DFT results

Calculations on V_{Tb} in orthorhombic BaTb2S4 in Pnma (on the 4c site with fractional coordinates (0.07, 0.25, 0.39)) with r²SCAN+rVV10 with HSE06 band edges (remark: further charges may be stable) yield a 300 K emission peak width (FWHM) for capture of a CBM electron by the -2 charge state of 0.39 eV.
Calculations on Ta_{Ti} in rhombohedral BaTiO3 in R3m with r²SCAN with HSE06 band edges (remark: further charges may be stable) yield a PL band width W(300 K) for hole capture by the 0 state of 0.48 eV.
Calculations on Co_{Cd} in monoclinic Ag4CdSi2S7 in Cc with r²SCAN with HSE06 band edges (remark: further charges may be stable) yield a PL band width W(300 K) for hole capture by the -1 state of 0.31 eV.
Calculations on F on O's site in α-MoO3 in Pnma (site 4c at 0.09 0.25 0.52) with hybrid DFT (HSE06) (remark: further charges may be stable) yield a PL band width W(300 K) for hole capture by the 0 state of 0.55 eV.
Calculations on O_{Bi} in tetragonal BaMgBiF in P4/nmm with r²SCAN+rVV10 with HSE06 band edges yield a PL band width W(300 K) for hole capture by the 0 state of 0.38 eV.
With r²SCAN with HSE06 band edges, we obtain for V_{Li} in monoclinic LiPrO2 in P21/c (remark: further charges may be stable) a 300 K emission peak width (FWHM) for capture of a CBM electron by the 0 charge state of 0.61 eV.
With r²SCAN+rVV10 with HSE06 band edges, we obtain for Sb_{Te} in tetragonal CsNaTe in P4/nmm a PL band width W(300 K) for hole capture by the -1 state of 0.35 eV.
With r²SCAN with HSE06 band edges, we obtain for N_{O} in orthorhombic Ba4AgAuO6 in Cmcm (8e site (0.15, 0, 0)) a 300 K emission peak width (FWHM) for capture of a CBM electron by the 0 charge state of 0.47 eV.
With r²SCAN+rVV10 with HSE06 band edges, we obtain for N on O's site in Au2O(SeO3)2 in Pba2 (site 4c at 0.12 0.62 0.36) a PL band width W(300 K) for hole capture by the -1 state of 0.44 eV.
With r²SCAN with HSE06 band edges, we obtain for S_{N} in monoclinic Hf3O3N2 in Cm (2a (0.82, 0, 0.06)) a PL band width W(300 K) for hole capture by the 0 state of 0.60 eV.
With r²SCAN with HSE06 band edges, we obtain for H_{i} in monoclinic BeAs2 in C2/c (remark: further charges may be stable) a PL band width W(300 K) for hole capture by the -1 state of 0.24 eV.
With r²SCAN with HSE06 band edges, we obtain for Mo_{V} in zircon-type LuVO4 in I41/amd (remark: further charges may be stable) a PL band width W(300 K) for hole capture by the 0 state of 0.70 eV.